Computed values

r2SCAN predicts that Cs2PaMo3O12 [R-3m, No. 166] has a mean spins with what they induce (Mo) of 0.31 μB.
r2SCAN gives Rh2TaIn [Pmmm] an electrons per atom (filled shells, In 5p) of 2.2 and a band centre from the Fermi level (filled shells, In 5p) of -4.06 eV.